According to r2SCAN+rVV10, sursassite Mn2Al3Si3O14H3 has an elastic constant C33 of 290 GPa, an elastic constant C44 of 68.6 GPa and an elastic constant C66 of 93.7 GPa.

According to r²SCAN, BeAg2GeO4 (I-4) has a shear modulus of 32.4 GPa, a Young's modulus of 89.8 GPa, a Poisson ratio of 0.38, a density of 6.37 g/cm³, a hydrostatic bulk modulus of 128 GPa and a universal anisotropy index of 0.33.

According to r2SCAN+rVV10, InSnS3 (P-31m) has a mean Bader basin volume (In) of 15.8 Å³, a mean Bader basin volume (Sn) of 20.4 Å³ and a mean Bader basin volume (S) of 28.9 Å³.

At the HSE06 + SOC level, Zn2Si2AsP3 (C2) shows a undoped Seebeck coefficient with scattering by density of states (900 K) of -223 μV/K.

At the r²SCAN level, AlLa3O6 (Cmc21) (600 K) shows a cubic forces at classical thermal displacements percent of harmonic of 22, a four phonon percent of heat carrying phonons scattering of 14 and a tunnelling percent of conductivity of 31.

At the r2SCAN+U level, quartz (SiO2) (P3221) shows a magnetic moment of 0.00 μB per atom.

According to r²SCAN, Ru on GaSb(100) has an interface energy of 1.21 J/m².

At the r²SCAN level, Ga2Mg3 (Immm) shows a field gradient Vzz (Ga) of -3.05 ×10²¹ V/m², a field gradient's asymmetry (Ga) of 0.15, a quadrupole coupling size (Ga) of 12.6 MHz and a highest NQR line (Ga) of 6.33 MHz.